Cs4TlI4Cl (I4); r2SCAN; volume of the conventional unit cell 1071 Å³; number of formula units Z 2; volume per atom 53.57 Å³
BaNi5P2 (Immm); r2SCAN; volume of the conventional unit cell 233.8 Å³; number of atoms in the cell 16
monoclinic Mg1 Se4 Y2 (No. 5); PBEsol; volume of the conventional unit cell 446.5 Å³; number of formula units Z 2
tetragonal C5 Ta1 Ti4 (No. 87); LDA; volume of the conventional unit cell 198.2 Å³; number of formula units Z 2